Computed values

Crystal & Space group & System & Theory & Remark & Result \\
\hline
CsLaCdPo$_{3}$ & Cmcm & - & r2SCAN+rVV10 & - & V/N 41 Å^3/atom \\
K3Au3Sb2 & R-3m & - & r2SCAN+rVV10 & - & calculated change in the smallest direct energy gap per unit volumetric strain 4.67 eV; bulk modulus under hydrostatic loading 25.1 GPa \\
CsTe2S4 & P21/c & - & diffusion Monte Carlo on cohesion (with LDA's fixed nodes) & - & cohesive energy E$_{coh}$ from diffusion quantum Monte Carlo 2.705 eV atom⁻¹ \\
Cd$_{2}$SiS$_{4}$ & I$\bar{4}$2m & at the lattice parameters of Hg$_{2}$SiS$_{4}$ & DD-r2SCANH & - & calculated E$_{g}$ (direct) 4.343 eV \\
NaCa2IO6 & P21/c & (001) surface, ending in Ca over O & DFT (r2SCAN) & - & surface energy γ 1.2 J/m2 \\
La$_{6}$CoCu$_{2}$ & P2$_{1}$/c & - & DFT (r2SCAN) & - & Fermi-level density of states 0.95 per eV per atom \\
Al$_{3}$P$_{2}$As & Imm2 & P = 1 GPa & DD-r2SCANH & - & calculated band gap E$_{g}$ 2.3 eV \\
MnFe$_{2}$Al$_{3}$ & Cmmm & - & PET-OMat-S (machine-learned potential) & without LO-TO splitting & highest Γ-point phonon frequency 390 cm-1 \\
Sc$_{6}$SiS$_{4}$ & C2/m & - & DFT (r2SCAN) & - & bulk modulus B$_{0}$ 87 GPa \\
Hf$_{5}$Mn$_{4}$Ni & P4/mmm & - & r2SCAN + spin-orbit coupling & - & magnetocrystalline anisotropy constant 8.09 MJ/m³; MAE 4.2 meV per magnetic atom \\
L21-Ni$_{2}$TiAl & - & - & r2SCAN+rVV10 & - & cohesion energy 5.25 eV atom⁻¹ \\
Cs2CdPH & P21/m & - & r2SCAN+rVV10 & - & m$_{h}$* along b 1.4 m₀; effective mass of holes at 6° to the c-axis 12 m₀; valence-band hole effective mass at an angle of 6° to the reciprocal axis a* 13 m₀ \\
TlC3H2Se & P-1 & - & DFT (r2SCAN) & - & C$_{24}$ 1.0 GPa; C$_{25}$ 1.1 GPa; C$_{26}$ -0.1 GPa; C$_{34}$ 6.0 GPa; C$_{35}$ 4.0 GPa; C$_{36}$ 2.4 GPa \\
Mn$_{2}$FeRu & I4/mmm & - & DFT (r2SCAN) & - & largest local spin moment inside an integration sphere 3.43 μB \\
β-dialuminium titanium pentaoxide & - & - & GW (G₀W₀@r2SCAN) & - & calculated band gap E$_{g}$ 5.7 eV \\
Mg$_{4}$RhPt & C2/m & - & DFT (r2SCAN) & - & V/N 17 Å^3/atom \\
RbTlMo2O8 & P-3m1 & - & DFT (r2SCAN) & - & energy spacing of the two uppermost valence bands 0.00 eV \\
Cs$_{3}$H$_{2}$F & I4/mmm & (100) surface, t$_{film}$ = 8.7 Å & HSEsol & - & calculated band gap E$_{g}$ 2.8 eV \\
RbBaRhF$_{6}$ & F$\bar{4}$3m & - & r2SCAN shifted to the HSE06 gap & - & refractive index extrapolated to infinite wavelength 1.60; ε$_{inf}$ 2.57; real refractive index (589 nm) 1.62; Abbe number 65; absorption threshold for vertical transitions at α = 1 μm⁻¹ 4.92 eV; calculated energy difference ΔE (absorption onset minus band gap) 0.28 eV \\
CaMnBr$_{5}$Cl & P1 & - & rVV10 & doubtful & hole effective mass (harmonic mean over directions) 1.689 m₀ \\
YCuF$_{6}$ & R$\bar{3}$ & at T = 300 K & DFT (r2SCAN) & - & third-order force as a percentage of the second-order force for classical thermal displacements 20; percent 4-phonon contribution to τ⁻¹ of heat-carrying phonons 15; percent of lattice heat conduction due to interband phonon tunneling 11 \\
BiTiS$_{2}$ & P2/c & - & DFT (r2SCAN) & - & C$_{44}$ 38.8 GPa; C$_{55}$ 17.2 GPa; C$_{66}$ 7.6 GPa; C$_{15}$ 24.5 GPa; C$_{25}$ -2.4 GPa; C$_{35}$ -15.6 GPa \\
YZr$_{2}$N$_{3}$ & P$\bar{3}$m1 & - & DFT (r2SCAN) & - & min. optical phonon freq. at Γ (imag. as negative) 138.9 cm-1 \\
AgGaSnSe$_{4}$ & I$\bar{4}$ & - & r2SCAN+rVV10 & - & electric field gradient V$_{zz}$ at Sn 2.56 ×10²¹ V/m²; EFG asymmetry (Sn) 0.00; electric field gradient V$_{zz}$ at Se -25.3 ×10²¹ V/m²; EFG asymmetry (Se) 0.95 \\
AuAgZn$_{2}$In$_{2}$ & P3m1 & - & DFT-PBEsol & - & V/N 19 Å^3/atom \\
Sc$_{4}$GaC$_{2}$Bi & P$\bar{6}$m2 & - & DFT (r2SCAN) & metallic, and in good metals electrons carry most of the heat & Pugh's ductility index (B/G) 1.58; longitudinal sound velocity 5.66 km/s; shear-wave speed c$_{s}$ 3.32 km/s; average elastic wave velocity v$_{m}$ 3.68 km/s; θ$_{D}$ 418 K; minimum lattice thermal conductivity κ$_{min}$ 1.0 W m-1 K-1 \\
Mg$_{2}$ZrO$_{4}$ & C2/m & - & hybrid DFT (HSE06) & - & ε$_{inf}$ 3.14; index of refraction 1.77; birefringence 0.181; reflectance in the transparent region below the gap 0.078; α$_{el}$ 8.98 Å³ per formula unit \\
Ag$_{2}$MgSiSe$_{3}$S & Cm & V$_\text{S}$ defect & r2SCAN with HSE06 band edges & - & E$_{ZPL}$ (electron capture, initial charge +2) 1.08 eV; E$_{rel}$ (e⁻ capture at q = +2) 0.53 eV; mean phonon energy ħω for electron capture at q = +2 25 meV; lower-bound Huang-Rhys factor for capture of an electron by the defect with charge +2 20.9; classical barrier height E$_{b}$ for radiationless electron capture at defect charge +2 0.14 eV; peak photon energy emitted if electron capture by the +2 charge state is radiative 0.55 eV \\
Rb2Fe(SO4)2·6H2O & P21/c & - & r2SCAN+U & - & C$_{11}$ 37.6 GPa; C$_{12}$ 21.8 GPa; C$_{13}$ 21.6 GPa; C$_{22}$ 44.8 GPa; C$_{23}$ 16.1 GPa; C$_{33}$ 38.6 GPa \\
Mn$_{6}$OF$_{11}$ & C2 & - & r2SCAN+U & - & C$_{44}$ 24.0 GPa; C$_{55}$ 46.7 GPa; C$_{66}$ 23.2 GPa; C$_{15}$ 1.5 GPa; C$_{25}$ 28.6 GPa; C$_{35}$ 3.2 GPa \\
ScPd$_{4}$In & C2/m & - & DFT (r2SCAN) & - & λ at the reflectance dip 410 nm; reflectance at the local minimum of the reflection spectrum 46 % \\
BaTi$_{3}$Bi$_{4}$ & Fmmm & - & r2SCAN+rVV10 & - & imaginary dielectric function ε$_{2}$ (interband only) at 0.5 eV 8.0; imaginary dielectric function ε$_{2}$ (interband only) at 0.75 eV 14; imaginary dielectric function ε$_{2}$ (interband only) at 1 eV 27; imaginary dielectric function ε$_{2}$ (interband only) at 1.25 eV 30; imaginary dielectric function ε$_{2}$ (interband only) at 1.5 eV 31; imaginary dielectric function ε$_{2}$ (interband only) at 2 eV 17 \\